Computed values

| compound | space group | case | functional | result |
|---|---|---|---|---|
| beta-Ga2O3 | C2/m | interstitial P | HSE06 | (+5/+3) charge transition level above the VBM 2.65 eV; (+5/+3) charge transition level below the CBM 1.56 eV |
| ordered ZnTe<sub>0.125</sub>Se<sub>0.875</sub> | F-43m, no. 216 | point defect Te<sub>i</sub> | HSE06 | (+2/+1) charge transition level above the VBM 0.39 eV; (+2/+1) charge transition level below the CBM 1.69 eV |